Task: estimate the MACE-MPA-0+D3(BJ) (machine-learned potential) result for Cu<sub>4</sub>SrBa<sub>3</sub>O<sub>6</sub> [No. 1].
Answer: transverse speed of sound in a polycrystal 1.799 km/s and elastic Debye temperature 220.3 K

Task: estimate the PET-OMat-S (machine-learned potential) result for PtPd<sub>4</sub>Mn [No. 12] (remark: not the ground state).
Answer: transverse speed of sound in a polycrystal 2.035 km/s and elastic Debye temperature 273.9 K